Computed values

potassium europium chloride KEuCl₃ (space group Cmcm, no. 63) by r2SCAN+U, with Eu²⁺ and U = 5 eV -> lowest empty 4f level in r2SCAN+U 12.2 eV, position of the highest occupied 4f level (r2SCAN+U) 1.6 eV
CaEu3N2Br2 (space group Cm) by r2SCAN+U, with Eu²⁺ and U = 5 eV -> lowest empty 4f level in r2SCAN+U 10.6 eV, position of the highest occupied 4f level (r2SCAN+U) 0.6 eV
lithium calcium europium fluoride Li₂CaEu₂F₈ (space group I4/mmm, no. 139) by r2SCAN+U, with Eu²⁺ and U = 5 eV -> lowest empty 4f level in r2SCAN+U 14.7 eV, position of the highest occupied 4f level (r2SCAN+U) 3.9 eV
Eu(N3)F (space group P4/nmm) by r2SCAN+U, with Eu²⁺ and U = 5 eV -> lowest empty 4f level in r2SCAN+U 12.6 eV, position of the highest occupied 4f level (r2SCAN+U) 1.7 eV
europium fluoride EuF₂ (space group P6₃mc, no. 186) by r2SCAN+U, with Eu²⁺ and U = 5 eV -> lowest empty 4f level in r2SCAN+U 15.1 eV, position of the highest occupied 4f level (r2SCAN+U) 4.4 eV